{"formula": "LaPt4P6", "sg": "C2/c, no. 15", "xc": "r2SCAN", "average volume per atom [Å^3/atom]": 17.5}
{"formula": "Ba3Sc(CO3)F7", "sg": "Cmcm, no. 63", "case": "(221) face", "xc": "r2SCAN+rVV10", "surface ionization potential (IP) [eV]": 6.27}